## B1 Cu1 Hg2 S4 (I-42m)
r²SCAN+D4 results
net magnetic moment: 0.00 μB per formula unit

## TiVO4 (P21/m)
hybrid DFT (HSE06) results
net magnetic moment: 1.00 μB per formula unit

## Ac3Pt4Si (P-6)
DFT (r2SCAN) results
net magnetic moment: 0.00 μB per formula unit

## CaGeSeO6 (P-6c2)
DFT (r2SCAN) results
net magnetic moment: 0.00 μB per formula unit

## CeRu2Si2 (I4/mmm)
RPBE results
remark: in its own antiferromagnetic order
net magnetic moment: 0.00 μB per formula unit

## As3 Mn2 Ni1 (R-3c)
DFT (r2SCAN) results
net magnetic moment: 6.91 μB per formula unit

## Cu2 Si3 Sr3 (Cmcm)
DFT (r2SCAN) results
net magnetic moment: 0.00 μB per formula unit

## Cl5 Er1 Rb2 (Pnma)
r²SCAN+rVV10 results
remark: 4f moments left out
net magnetic moment: 0.00 μB per formula unit